We ran r²SCAN+rVV10 on ZnBe₃Te₄ in P-43m and found that its volume is 23.8 Å³ per atom.
When TaCoAgAl in F-43m (at the lattice parameters of TaRuAgAl) is calculated with PBEsol, the maximum local spin moment is 0.000 μB.
When stannite Cu₂CdSnTe₄(001) covered by trigonal HfS₂(0001) is calculated with r²SCAN+rVV10, the ideal work of separation (W_sep) is 0.29 J/m^2, the shortest distance across the interface is 2.31 Å and the interface dipole barrier is 0.45 eV.
When NbIrZn in Cmcm is calculated with PBEsol (remark: doubtful), the e-ph coupling constant is 0.960 and the mean free path l_e of conduction electrons at 300 K is 3.651 nm.
We ran r2SCAN on FeNi₂Rh₉ in P4/mmm and found that its unscreened plasma frequency is 5.95 eV, its √⟨v_F²⟩ is 4.34 ×10⁵ m/s, its resistivity–mean free path product (ρλ) is 6.74 ×10⁻¹⁶ Ω m², its ω_p,min is 5.50 eV, its largest principal plasma frequency is 6.16 eV and its resistivity × MFP along the best axis is 6.22 ×10⁻¹⁶ Ω m².
We ran r2SCAN on CsCa(CO₃)₂ in C2/c and found that its zz component of the Cs electric-field-gradient tensor in its principal axis system is -2.67 ×10²¹ V/m², its electric field gradient asymmetry η at the cesium nucleus is 0.88, its Cs NQCC (absolute value) is 0.222 MHz, its highest nuclear quadrupole resonance frequency of cesium is 0.044 MHz, its zz component of the Ca electric-field-gradient tensor in its principal axis system is -1.42 ×10²¹ V/m² and its electric field gradient asymmetry η at the calcium nucleus is 0.91.
When TaCoNiTi in F-43m is calculated with PBEsol, the C12 is 202.6 GPa, the C44 is 36.57 GPa, the maximum local spin moment is 0.759 μB, the isotropic Poisson ratio (VRH) is 0.471, the longitudinal sound speed in the polycrystalline material is 4.528 km s⁻¹ and the shear sound speed (polycrystalline) is 1.058 km s⁻¹.
We ran r²SCAN+rVV10 on C₄H₅N₃S in P-1 and found that its bulk elastic modulus is 14 GPa.
When langbeinite-type Ba₂Zr₂Si₃O₁₂ is calculated with r2SCAN, the ΔE(VB1–VB2) is 0.00 eV.
We ran r²SCAN+rVV10 on Tm₆FeSb₂ in P-62m and found that its Bader volume averaged over Tm sites is 19.9 Å³, its Bader volume averaged over Fe sites is 31.8 Å³ and its Bader volume averaged over Sb sites is 38.5 Å³.
When elemental bromine in I4/mmm is calculated with vdW-DF2, the density of states within about 0.2 eV of the Fermi energy is 0.559 states/eV per atom and the mean carrier speed at the Fermi energy is 10.18 10⁵ m/s.
When V2MoSi2 in P4/mbm is calculated with TPSS, the density of states within about 0.2 eV of the Fermi energy is 0.827 states/eV per atom.
We ran r²SCAN+rVV10 on CsNbS3 in P21/m and found that its Nb NQCC (absolute value) is 31.1 MHz and its highest nuclear quadrupole resonance frequency of niobium is 4.94 MHz.
When BaPt₅Si₂ in Immm is calculated with r2SCAN, the Ba 5d PDOS at E_F (states/eV/Ba atom) is 0.45, the Pt 5d PDOS at E_F (states/eV/Pt atom) is 0.25 and the Si 3p PDOS at E_F (states/eV/Si atom) is 0.36.
We ran r2SCAN on ZrNiBC in P4/nmm and found that its electronic DOS at the Fermi energy is 0.48 per eV per atom.
When GdWN₃ in Pna2₁ is calculated with r2SCAN (remark: without LO-TO splitting), the highest phonon wavenumber at q = 0 (without LO–TO splitting) is 970 cm-1.